Calculated properties

Mg3Cu8Ga (space group R3m) | DFT-r2SCAN | ρ × λ (worst axis) 11.6 ×10⁻¹⁶ Ω m²
Sc2NiSn2 (space group C2/m) | DFT-r2SCAN | ρ × λ (worst axis) 27.0 ×10⁻¹⁶ Ω m²
MnAu4Zn5 (space group P4/mmm) | DFT-r2SCAN | ρ × λ (worst axis) 30.6 ×10⁻¹⁶ Ω m²
La6FeNi2 (space group P21/c) | DFT-r2SCAN | ρ × λ (worst axis) 34.7 ×10⁻¹⁶ Ω m²
MgNi3As2 (space group C2/m) | DFT-r2SCAN | ρ × λ (worst axis) 31.9 ×10⁻¹⁶ Ω m²
bilayer perovskite Sr3Rh2O7 | DFT-r2SCAN | ρ × λ (worst axis) 638 ×10⁻¹⁶ Ω m² | degree of spin polarization of the current -100 %
ordered Sr0.8Ca0.2FeO3 (space group P4/m) | r2SCAN+U | ρ × λ (worst axis) 33.1 ×10⁻¹⁶ Ω m² | degree of spin polarization of the current 100 %
BaSbAs (space group Amm2) | r2SCAN+rVV10 | ρ × λ (worst axis) 335 ×10⁻¹⁶ Ω m²